First-principles data

CSb2Sc6 (Fm-3m) by r2SCAN => cell volume per atom 20.4 Å³ per atom
film of cubic ZrO2(110) (distorted by relaxation) on tetragonal MoO2(100) by r2SCAN+rVV10 (remark: this method missed its lab check) => out-of-plane static dielectric constant of the film material (bulk value) 37.8, bulk electronic dielectric constant of the film material normal to the interface 5.33
Ba2FeO4 (001) surface (P2_1/c) by r2SCAN => surface energy per unit area 0.61 J/m²
M-GdNbO4, 3d core orbital of niobium, reference: niobium, in space group 229 by r2SCAN => EB measured from E_VBM 204.41 eV, binding energy shift ΔEB 2.11 eV, initial-state contribution to the core-level shift 0.22 eV, final-state relaxation component of ΔBE 1.90 eV
AgInSSe (Cc), point defect V_Se by HSE06 => E(2+/0) - E_VBM 0.38 eV, E_CBM - E(2+/0) 0.84 eV
rock salt-derived Mg2N3Nb (C2/m) by DD-r2SCANH with spin-orbit coupling => calculated Eg 1.89 eV
CS3Tl2 (C2/c) by r2SCAN and r2SCAN+rVV10 => highest polar LO phonon frequency 919 1/cm
AlLu2O6Sc (C2/m), +1.5% uniaxial strain along [010] by DD-r2SCANH => calculated minimum direct energy gap 6.619 eV
AsOSbSr4 (I4mm) by r2SCAN+rVV10 => bulk/shear modulus ratio 1.49, longitudinal sound velocity vL 4.38 km/s, transverse elastic wave velocity vt 2.61 km/s, average speed of sound 2.89 km/s, characteristic Debye temperature Θ 280 K, amorphous limit of the lattice thermal conductivity 0.57 W/m-K
CaCuSb (P6_3/mmc), point defect Cu_i, in the growth that favours it most by r2SCAN with HSE06 band edges => defect formation energy ΔHD,q (q = +1, EF = EV) 1.46 eV, defect formation energy ΔHD,q (q = 0, EF = EV) 1.74 eV
NaAlSe2 (I4/mcm) by PBEsol => elastic stiffness c33 112.1 GPa, elastic stiffness c44 14.94 GPa, ν_VRH 0.298
C32H22F10N2O6 (P-1), F vacancy, site 2i at 0.4 0.01 0.69, in equilibrium with the phases into which the crystal would decompose by r2SCAN+rVV10 with HSE06 band edges => defect formation energy ΔHD,q (q = +1, EF = EV) 0.77 eV, defect formation energy ΔHD,q (q = 0, EF = EV) 1.62 eV, defect formation energy ΔHD,q (q = -1, EF = EV) 3.63 eV